DFT results

CaAuSn [Imm2] by r²SCAN -> cell volume 288.1 Å³, number of formula units Z 4
Co2S [Fm-3m] by GGA-PBE -> volume of the conventional unit cell (Z = 4) 135.7 Å³
Ge3Sn3N8 [P-6] by GGA-PBEsol -> conventional cell volume 198.7 Å³, number of atoms in the cell 14, volume per atom 14.20 Å³
ZrMoN2 [Pmmn] by GGA-PBEsol -> volume of the conventional unit cell 86.02 Å³, number of atoms in the cell 8
Ta4NbWC3 [P3m1] by r²SCAN -> cell volume (Z = 1) 122.5 Å³
LaTi2BiO6 [R32] by SevenNet-l3i5 (machine-learned potential) -> cell volume (hexagonal axes, 30 atoms) 372.1 Å³
Nb3WNi4Si4 [Pm] by MACE-MPA-0 (machine-learned potential) -> volume of the unit cell (Z = 1) 160.1 Å³, volume per atom 13.34 Å³
Co2Pd3Si10 [I4/mmm] by GGA-PBEsol -> cell volume 429.4 Å³, number of atoms in the cell 30
InGaN2 [P3m1] by DFT-LDA -> volume of the unit cell 52.66 Å³, number of formula units Z 1
ZnInGeN3 [Cc] by HSE -> unit cell volume 303.4 Å³, number of formula units Z 4
Mg2NbN3 [Cmc21] by r²SCAN -> unit cell volume (Z = 4) 315.6 Å³
PbZrO3 [P21/m] by PET-OMat-S (machine-learned potential) -> volume of the conventional unit cell (10 atoms) 144.1 Å³